ScNiBC in No. 129 | r2SCAN, harmonic | vib. entropy (298 K, r2SCAN): 65.6 J/(mol K) | largest vibrational wavenumber at the Brillouin-zone centre (r2SCAN, LO shift omitted): 1161 cm⁻¹ | softest unstable phonon frequency calculated with the r2SCAN functional (negative, or 0 if there is none): 0 cm⁻¹ | lowest zone-center optical phonon frequency from r2SCAN (imaginary modes shown as negative): 123 cm⁻¹ | r²SCAN mean phonon frequency: 405 cm⁻¹ | zero-point energy (ZPE) calculated with r2SCAN: 75.3 meV per atom
amorphous 84La2O3·16Al2O3 | r2SCAN+rVV10 (remark: a learned potential made the glass) | vibrational entropy at room temperature: 3.04 k_B per atom | zero-point energy per atom: 53.8 meV per atom
intermetallic Ta5Cr in No. 164 | PBEsol+DMFT | Sommerfeld constant: 17.658 mJ/(mol K²)
strontium magnesium aluminum nitride Sr2MgAlN3 in No. 2 | PET-MAD, harmonic, at constant volume, on a structure that the potential relaxed and DFT didn't | harmonic heat capacity at 298 K by a learned potential: 136.5 J/(mol K)
SbB3O6 in No. 5 | r2SCAN meta-GGA | heat capacity Cv at 50 K: 22 J/(mol K) | heat capacity Cv at 100 K: 54 J/(mol K) | heat capacity Cv at 200 K: 103 J/(mol K) | heat capacity Cv at 298 K: 139 J/(mol K) | heat capacity Cv at 600 K: 201 J/(mol K) | heat capacity Cv at 1000 K: 229 J/(mol K)
copper platinum selenide CuPt4Se8 in No. 216 | r2SCAN meta-GGA | energy above hull (E_hull): 22 meV per atom | E_coh per atom: 4.01 eV atom⁻¹ | electronic DOS g(EF): 0.39 per eV per atom | Sommerfeld constant without mass enhancement: 12.0 mJ/(mol K²) | crystal density: 8.58 g cm⁻³ | ΔHf (incl. SOC): -0.395 eV atom⁻¹
gadolinium platinum aluminum silicide GdPt2AlSi in No. 129 | r2SCAN meta-GGA | energy above hull (E_hull): 0.0 meV per atom | E_coh per atom: 5.92 eV atom⁻¹ | electronic DOS g(EF): 0.54 per eV per atom | Sommerfeld constant without mass enhancement: 6.30 mJ/(mol K²) | crystal density: 11.2 g cm⁻³ | ΔHf (incl. SOC): -1.187 eV atom⁻¹
aluminum selenide Al5Se8 in No. 216 | r2SCAN+rVV10, harmonic, at constant volume | harmonic vibrational heat capacity at 298 K calculated with r2SCAN: 300 J/(mol K)
amorphous In6Ge5Se89 | r2SCAN+rVV10 (remark: a learned potential made the glass) | vibrational entropy at room temperature: 5.29 k_B per atom | zero-point energy per atom: 24.5 meV per atom
(10-10) intermetallic Ti2FeAl3 surface in No. 194, slab thickness = 13.1 Å | PBEsol+DMFT | Sommerfeld constant: 27.864 mJ/(mol K²)
calcium rhodium cobalt phosphide CaRhCoP2 in No. 119, +4.5% [110]/[001] shear strain | PBEsol+DMFT | Sommerfeld constant: 11.315 mJ/(mol K²)
manganese iron phosphide MnFeP2 in No. 31 | r2SCAN meta-GGA | energy above hull (E_hull): 42 meV per atom | E_coh per atom: 4.13 eV atom⁻¹ | electronic DOS g(EF): 0.42 per eV per atom | Sommerfeld constant without mass enhancement: 4.00 mJ/(mol K²) | crystal density: 5.91 g cm⁻³